Computed values

Rb<sub>3</sub>Ag<sub>2</sub>FeF<sub>9</sub> (rubidium silver iron fluoride) (#164); HSE; calculated spin-resolved band gap (one channel) 3.47 eV
Cs2YCu3F12 (C2/m); HSE; calculated spin-resolved band gap (one channel) 4.87 eV
EuNiN (europium nickel nitride) (#131); HSE; calculated spin-resolved band gap (one channel) 0.95 eV
Mg<sub>3</sub>Mn<sub>4</sub>S<sub>8</sub> (magnesium manganese sulfide) (#12); HSE; calculated spin-resolved band gap (one channel) 2.43 eV